Computed values

Fe5(PO4)4 in P-1
functional: r2SCAN+U
shear modulus: 45 GPa
elastic modulus: 112 GPa

orthorhombic Ni2CrWO8 in #51
functional: r²SCAN
largest site-resolved magnetic moment: 1.63 μB
magnetic polarization J: 0.00 T
ferromagnetic stabilization energy relative to the lowest competing magnetic order: -9 meV per magnetic atom

Ag2Ga2TeSe3 in C2, interstitial H, in the growth that favours it most
functional: r2SCAN+rVV10 with HSE06 band edges
defect formation energy of the +1 charge state for EF at the valence band edge: 0.88 eV
defect formation energy of the -1 charge state for EF at the valence band edge: 2.87 eV

P63/mmc Zr(0001) on P42/mnm MgSb2O6(001), fit 3
functional: r2SCAN+rVV10
minimum distance across the interface d_min: 2.00 Å
interface dipole barrier: -0.674 eV

bromellite (beryllia), O vacancy complexed with Li incorporated on the Be sublattice
functional: r²SCAN
metastable transition level ε(-/2-) measured from the VBM: 8.44 eV

K3IrO4 in I4/mmm
functional: r²SCAN
μ_Ir: 0.66 μB
μ_O: 0.22 μB

Ac2CdRuO6 in P21/c
functional: r²SCAN
net magnetic moment μ: 0.20 μ_B/atom

monoclinic Co2AgNi5 in #3, -0.75% isotropic strain within the (001) plane
functional: PBEsol+DMFT
largest lasting magnetic moment of any d shell in the paramagnetic regime: 1.318 μB
largest equal-time local magnetic moment of any d shell: 1.762 μB
quasiparticle mass enhancement 1/Z: 2.957

hexagonal Hf3Ti2TaN6 in #187
functional: anisotropic Eliashberg theory in r2SCAN
anisotropic Eliashberg Tc (r2SCAN): 14.1 K

rhombohedral CdZn3O4 in #160, external pressure of 3 GPa
functional: r²SCAN
atomic volume: 12.5 A^3/atom

tetragonal Cs2SrMgF6 in #123
functional: r²SCAN
magnitude of e²qQ/h at the Sr site: 69.2 MHz
frequency of the uppermost Sr NQR line: 11.5 MHz
principal EFG component Vzz at the Mg site: -3.83 ×10²¹ V/m²
EFG asymmetry (Mg): 0.00
magnitude of e²qQ/h at the Mg site: 18.4 MHz
frequency of the uppermost Mg NQR line: 5.53 MHz

tetragonal CaMg4In5 in #123
functional: r²SCAN
atomic volume: 23.9 A^3/atom

MnInO3 in P63cm
functional: r2SCAN+U and HSE06
largest ωLO among the polar modes: 739 1/cm

Nd2Rh2In in P4/mbm
functional: r²SCAN
interband ε2 at 3 eV: 16
interband ε2 at 5 eV: 6.5

orthorhombic EuMnSbF in #59, external pressure of 4.5 GPa
functional: r²SCAN
net magnetic moment μ: 0.00 μ_B/atom

triclinic V3O5F in #2
functional: r2SCAN+U shifted to the HSE06 gap
theoretical E_onset − Eg: 0.06 eV
589 nm absorption coefficient due to k-conserving transitions: 23 per μm
ideal solar cell efficiency η (thickness L = 0.5 μm, direct absorption): 31.3 %

tetragonal YMgSn2 in #123
functional: r²SCAN
shear modulus: 23.2 GPa
elastic modulus: 61.8 GPa
Poisson's ratio σ: 0.33
crystallographic density Dx: 5.91 g/cc
B: 60.2 GPa
AU: 0.77

orthorhombic Co5Ni3Pt2 in #38, +4.5% [010]/[001] shear strain
functional: HSE
theoretical Eg: 0.00 eV

LaMg2Ir2 in I4/mmm
functional: r²SCAN
ρλ along the worst axis: 38.3 ×10⁻¹⁶ Ω m²

orthorhombic Mg3Hf2ZrIr3In3 in #44
functional: GGA-PBEsol
modulus of rigidity (Hill average): 52.27 GPa
Young's modulus (Voigt–Reuss–Hill average): 139.9 GPa
ω_max(Γ) of the simulation cell: 308.7 1/cm
excess enthalpy over a mechanical mixture of F-43m MgZrIrIn and F-43m MgHfIrIn: -0.546 meV atom⁻¹
Poisson's ratio (Hill): 0.339
vL (polycrystal): 4.335 km s⁻¹

monoclinic LaCuS2 in #14, Co incorporated on the Cu sublattice, Δμ at the growth limit of lowest defect ΔHf
functional: r2SCAN with HSE06 band edges
defect formation energy of the +1 charge state for EF at the valence band edge: -0.28 eV
defect formation energy of the 0 charge state for EF at the valence band edge: 0.52 eV
defect formation energy of the -1 charge state for EF at the valence band edge: 2.56 eV
defect formation energy of the -2 charge state for EF at the valence band edge: 5.04 eV

rhombohedral ZnAlPSe in #160
functional: r²SCAN
remark: signs depend on the cell's orientation
electro-optical coefficient r33: -1.40 pm/V
electro-optical coefficient r22: 1.22 pm/V
electro-optical coefficient r51: 0.99 pm/V
electro-optical coefficient r13: 0.98 pm/V

orthorhombic Ca2AsF in #59
functional: GGA-PBEsol
transverse acoustic velocity vT in polycrystalline form: 3.069 km s⁻¹
Debye temperature (elastic): 363.6 K

rhombohedral In4AsSb3 in #160, lattice parameters set to In4PSb3 values
functional: r²SCAN
DOS near EF (about ±0.2 eV): 0.031 states/eV per atom